First-principles data

When GaGeTe3 (Cmc21) is calculated with r2SCAN+rVV10, the states at Fermi level with spin-orbit coupling is 0.44 per eV per atom.